Computed values

wurtzite-derived manganese germanium nitride (MnGeN2) by DFT-r2SCAN -> isochoric heat capacity (50 K) 9.6 J/(mol K), isochoric heat capacity (100 K) 28.4 J/(mol K), isochoric heat capacity (200 K) 55.2 J/(mol K), isochoric heat capacity (298 K) 72.0 J/(mol K), isochoric heat capacity (600 K) 90.8 J/(mol K), isochoric heat capacity (1000 K) 96.4 J/(mol K)
BaIn2Te4 (P4/nbm) by r2SCAN+rVV10 -> isochoric heat capacity (50 K) 98.7 J/(mol K), isochoric heat capacity (100 K) 144.9 J/(mol K), isochoric heat capacity (200 K) 165.9 J/(mol K), isochoric heat capacity (298 K) 170.8 J/(mol K), isochoric heat capacity (600 K) 173.6 J/(mol K), isochoric heat capacity (1000 K) 174.3 J/(mol K)
chromium tin selenide Cr4SnSe8 (R-3m) by DFT-r2SCAN -> isochoric heat capacity (50 K) 110 J/(mol K), isochoric heat capacity (100 K) 221 J/(mol K), isochoric heat capacity (200 K) 291 J/(mol K), isochoric heat capacity (298 K) 308 J/(mol K), isochoric heat capacity (600 K) 320 J/(mol K), isochoric heat capacity (1000 K) 322 J/(mol K)
orthorhombic acetic acid (C2H4O2) by r2SCAN+rVV10 -> isochoric heat capacity (50 K) 24.0 J/(mol K), isochoric heat capacity (100 K) 44.0 J/(mol K), isochoric heat capacity (200 K) 62.4 J/(mol K), isochoric heat capacity (298 K) 78.4 J/(mol K), isochoric heat capacity (600 K) 120.8 J/(mol K), isochoric heat capacity (1000 K) 152.8 J/(mol K)